Computed values

With LDA (VWN), we obtain for Ni4Fe3Mn in P2/m, No. 10 (remark: another spin order may be lower) a total magnetic moment of 10.99 μB per formula unit.
With r2SCAN meta-GGA, we obtain for GaIr6Cr5 in Immm, No. 71 a total magnetic moment of 0.00 μB per formula unit.
Calculations on AlNiRuMo in F-43m, No. 216 with r2SCAN meta-GGA (remark: another spin order may be lower) yield a total magnetic moment of 1.35 μB per formula unit.
Calculations on Ti5Sc12N18 in P-1, No. 2 with r2SCAN meta-GGA yield a total magnetic moment of 0.00 μB per formula unit.
Calculations on ZnCu2O4 in I4_1/a, No. 88 with r2SCAN+U yield a total magnetic moment of 0.00 μB per formula unit.
Calculations on KGe3As3 in Pnma with r2SCAN meta-GGA yield a total magnetic moment of 0.00 μB per formula unit.
With r2SCAN+U, we obtain for VUO5 in Pbcm, No. 57 a total magnetic moment of 0.00 μB per formula unit.
Calculations on Nb2TiTe4 in C2/m, No. 12 with r2SCAN meta-GGA yield a total magnetic moment of 1.31 μB per formula unit.
With DFT-LDA, we obtain for Ru2CaBaO6 in Imm2, No. 44 (remark: another spin order may be lower) a total magnetic moment of 1.15 μB per formula unit.
Calculations on AuP in Imma with r2SCAN meta-GGA yield a total magnetic moment of 0.00 μB per formula unit.
Calculations on NiKAsO4 in R-3, No. 148 with r2SCAN+U yield a total magnetic moment of 0.00 μB per formula unit.
With r2SCAN meta-GGA, we obtain for Ga4Bi2O9 in P2_12_12, No. 18 a total magnetic moment of 0.00 μB per formula unit.